Compound, Symmetry, Theory, Result
rhombohedral In₅As₄Sb, R3m, r2SCAN meta-GGA, volume of the unit cell (hexagonal axes) 894.6 Å³; number of formula units Z 3
monoclinic MoO₃, Pc, r2SCAN+U, unit cell volume (Z = 10) 583.2 Å³
cubic YB₆, Pm-3m, HSEsol, unit-cell volume (Z = 1) 67.20 Å³; volume per atom 9.600 Å³
LiNiGa2, Fm-3m, r2SCAN+rVV10, conventional cell volume (Z = 4) 197.0 Å³